Simulation summary

Fe9Se7S (space group #216)
functional: DFT (PBEsol)
remark: doubtful
volume of the unit cell (Z = 4): 1071 Å³
volume per atom: 15.75 Å³

MgInAlSiO6 (space group P21)
functional: r2SCAN meta-GGA
volume of the unit cell: 180.4 Å³
number of atoms in the cell: 20
volume per atom: 9.020 Å³

Cu3SbSe3 (space group Pnma)
functional: HSE06+D3
volume of the unit cell: 548.5 Å³
number of formula units Z: 4
volume per atom: 19.59 Å³

SrPbTeO6 (space group P312)
functional: HSE06 hybrid DFT
volume of the unit cell: 136.9 Å³
number of formula units Z: 1

CdSnSb2 (space group I-42d)
functional: r2SCAN+rVV10
volume of the unit cell (16 atoms): 550.4 Å³
volume per atom: 34.40 Å³

ZrPd3Au2 (space group #65)
functional: DFT (PBEsol)
volume of the unit cell: 193.5 Å³
number of atoms in the cell: 12

TaPt3 (space group #225)
functional: MACE-MPA-0 (machine-learned potential)
volume of the unit cell: 260.9 Å³
number of formula units Z: 4

YNi2In4 (space group I4/mmm)
functional: AM05
volume of the unit cell: 266.5 Å³
number of atoms in the cell: 14

ZrPtSSe3 (space group P3m1)
functional: PBE+D3(BJ)
volume of the unit cell (Z = 1): 131.0 Å³
volume per atom: 21.83 Å³

RuAgCo2Al4 (space group #139)
functional: DFT (PBEsol)
volume of the unit cell: 204.3 Å³
number of formula units Z: 2

ZrPdGe (space group #187)
functional: DFT (PBEsol)
volume of the unit cell: 50.33 Å³
number of atoms in the cell: 3

NaAlC (space group P4/nmm)
functional: r2SCAN meta-GGA
volume of the unit cell (Z = 2): 79.32 Å³

ScZrNiZn (space group #99)
functional: PET-OMat-S (machine-learned potential)
volume of the unit cell (Z = 1): 69.51 Å³

Ga4PAs2Sb (space group P-42m)
functional: SCAN+rVV10
volume of the unit cell: 186.3 Å³
number of formula units Z: 1

Al5As3Sb2 (space group #44)
functional: DFT (PBEsol)
remark: doubtful: two programs disagree under PBEsol
volume of the unit cell: 504.1 Å³
number of formula units Z: 2

cubic K3Bi (space group #225)
functional: r2SCAN meta-GGA
volume of the unit cell (16 atoms): 639.0 Å³